RbScO2 (R-3m) / r²SCAN / cell volume (hexagonal axes) 175.8 Å³ / number of atoms in the cell 12
Cu2CdSiSSe3 (Cm) / r²SCAN / cell volume 344.1 Å³ / number of atoms in the cell 16
CuAu-I AlInAs₂ / PBEsol / cell volume 101.6 Å³ / number of formula units Z 1 / volume per atom 25.39 Å³
rhombohedral MnSe (R3̄m, rhombohedral) / r²SCAN+rVV10 / cell volume (hexagonal axes, Z = 3) 117.9 Å³